Calculated properties

Formula & Symmetry & Functional & Volume of the unit cell (32 atoms) [Å³] \\
\hline
ordered Mg0.5Cd0.5Se0.25Te0.75 & Fmm2, No. 42 & r²SCAN & 1043 \\